DFT results

crystal, space group, theory, remark, result
rhombohedral CdHgSeS, #160, r2SCAN+rVV10, -, total moment μ_tot 0.00 μB per formula unit
CuGe2, Fm-3m, r²SCAN, -, magnetic moment per formula unit 0.00 μB
monoclinic V3S4, #12, r²SCAN, other calculations of this phase find no net moment, total magnetic moment 1.95 μB/formula unit
tetragonal PbPt3P, #99, r²SCAN, -, M_tot per f.u. 0.00 μ_B
cubic Mg2Ge3O8, #212, r²SCAN, -, total magnetic moment 0.00 μB per formula unit
tetragonal ThCO4, #141, r²SCAN, -, total spin moment 0.00 μB per formula unit
hexagonal SnIrZr, #189, r2SCAN+rVV10, -, net magnetic moment 0.00 μB per formula unit
monoclinic Mn2Ca3O5, #12, r2SCAN+U, -, magnetic moment per formula unit 0.00 μB
monoclinic In2CdGeN4, #7, r²SCAN, -, net magnetic moment 0.00 μB/formula unit
tetragonal Pt3Ni, #129, optPBE-vdW, another spin order may be lower, net moment per formula unit 0.75 μB
tetragonal FeAgSbO4, #95, PBE+U, -, net moment 0.00 μB/formula unit
D023 ZrAl3, I4/mmm, r²SCAN, -, total spin moment per formula unit 0.00 μB
monoclinic BaNaSbSe3, #14, r2SCANh, -, magnetic moment 0.00 μB per formula unit
cubic Fe15Mn, #221, OFR2, -, M_tot per f.u. 33.18 μ_B
orthorhombic Ag2Y2Ba3O5Te2, #36, r²SCAN, -, total magnetic moment 0.00 μB per formula unit
orthorhombic MnCuYTe3, #63, LDA, other calculations of this phase find no net moment, total magnetic moment 4.83 μB per formula unit
Sc4Ir7Si6, Im-3m, r²SCAN, -, magnetic moment per formula unit 0.00 μB
orthorhombic Be3ZnSe3S, #31, r²SCAN, -, magnetic moment 0.00 μB per formula unit
BaGa2Te4, I-4, r2SCAN+rVV10, -, total spin moment 0.00 μB per formula unit
CsCoGa4Sb2, P4/mmm, r²SCAN, -, net magnetic moment 0.00 μB per formula unit
rhombohedral MoPt2O4, #166, r²SCAN, -, magnetic moment per formula unit 0.00 μB
MnIn11W12O48, Cmmm, r2SCAN+U, the magnetic order is undecided, net moment per formula unit 16.00 μB
Ba5V5O14, P-3m1, r2SCAN+U, the magnetic order is undecided, total magnetic moment per formula unit 7.00 μB
tetragonal IrCr7, #123, GGA-PBEsol, doubtful; another spin order may be lower, net moment per formula unit 1.27 μB
orthorhombic Y2S3, #62, r²SCAN, -, total magnetic moment 0.00 μB per formula unit
RbTlCa2F6, Fm-3m, r²SCAN, -, net moment 0.00 μB/formula unit
trigonal V2PaO6, #162, r²SCAN, the magnetic order is undecided, total spin moment 3.00 μB/formula unit
fct PtFe, -, LDA, -, total spin moment 3.19 μB/formula unit
hexagonal Co3Mn, #187, WC, -, total spin moment 3.66 μB per formula unit
MnGaGe, P4/nmm, r²SCAN, other calculations of this phase find no net moment, net moment per formula unit 2.81 μB
tetragonal NaHF2, #140, HSE06, -, M_tot per f.u. 0.00 μ_B
1:2 ordered perovskite Nb2CoBa3O9, -, r2SCAN+U, -, magnetic moment per formula unit 0.00 μB